| crystal | symmetry | method | result |
|---|---|---|---|
| Cs2LiNbO4 | Cmc2_1, orthorhombic | r2SCAN | unit cell volume (32 atoms) 653.1 Å³ |
| ScAsO3 | R-3 | r²SCAN+rVV10 | unit cell volume (hexagonal axes, 30 atoms) 432.0 Å³; volume per atom 14.40 Å³ |
| LaAg2Al2 | I4/mmm, tetragonal | SevenNet-l3i5 (machine-learned potential) | unit cell volume 218.7 Å³; number of atoms in the cell 10; volume per atom 21.87 Å³ |
| YScCO | P6_3mc, hexagonal | AM05 | unit cell volume (Z = 2) 120.9 Å³ |
| Hf3TaNi4InSn3 | P-4m2, tetragonal | r2SCAN | unit cell volume (Z = 2) 441.4 Å³ |
| In5Sn | C2 | MACE-MPA-0 (machine-learned potential) | unit cell volume (12 atoms) 329.2 Å³; volume per atom 27.43 Å³ |
| Rb2K2AuBr2Cl | P2/m | PET-OMAD-S (machine-learned potential) | unit cell volume 294.3 Å³; number of atoms in the cell 8 |
| ordered OsSbTe0.25S0.75 | P1, triclinic | r2SCAN | unit cell volume (12 atoms) 236.4 Å³ |
| rock-salt PbTe | Fm-3m | PBEsol | unit cell volume 266.4 Å³; number of formula units Z 4 |
| Ta3Ni4 | I4/mmm | MACE-MPA-0 (machine-learned potential) | unit cell volume 196.2 Å³; number of formula units Z 2; volume per atom 14.02 Å³ |
| AlSi3 | Imma, orthorhombic | r2SCAN | unit cell volume (64 atoms) 1230 Å³ |
| ordered Cd0.8Zn0.2Te | Imm2, orthorhombic | Stillinger-Weber (force field) | unit cell volume 655.5 Å³; number of atoms in the cell 20; volume per atom 32.78 Å³ |